In4Au (Ccce, #68) was studied in MACE-MPA-0 (machine-learned potential), where its conventional cell volume (Z = 4) equals 513.4 Å³ and its volume per atom equals 25.67 Å³.
Within DFT-LDA, AlNaS2 (I41/amd, #141) is found to have a unit cell volume of 276.4 Å³, a number of formula units Z of 4 and a volume per atom of 17.27 Å³.
AlH3 (R-3c) was studied in r²SCAN, where its unit cell volume (hexagonal axes) equals 200.2 Å³ and its number of atoms in the cell equals 24.
Ag2Ca3AsP3 (Cm, #8) was studied in GGA-PBEsol, where its volume of the conventional unit cell equals 375.9 Å³ and its number of formula units Z equals 2.
Within DFT-LDA, Ga2InSb3 (P3m1, #156) is found to have a unit cell volume (Z = 1) of 178.7 Å³.
pyrochlore bismuth pyrotitanate was studied in HSE, where its unit-cell volume equals 1089 Å³, its number of formula units Z equals 8 and its volume per atom equals 12.37 Å³.
Within r2SCAN+U, perovskite CdVO3 (Pnma) is found to have a cell volume V of 213.4 Å³ and a number of atoms in the cell of 20.
SnBiSe3 (R-3) was studied in optPBE-vdW, where its cell volume V (hexagonal axes) equals 932.1 Å³ and its number of atoms in the cell equals 30.
C10H7I2NO3S (P-1, #2) was studied in rVV10, where its unit cell volume equals 619.5 Å³ and its number of formula units Z equals 2.
Au2PdY (Pmmn, #59) was studied in r²SCAN, where its volume of the conventional unit cell (8 atoms) equals 150.5 Å³ and its volume per atom equals 18.81 Å³.
ZnMgRb2STe2 (Cm, #8) was studied in PET-OMAD-S (machine-learned potential), where its unit-cell volume equals 445.8 Å³ and its number of atoms in the cell equals 14.
Al2HfSc3C2 (P3m1, #156) was studied in r²SCAN, where its conventional cell volume (Z = 1) equals 138.5 Å³ and its volume per atom equals 17.31 Å³.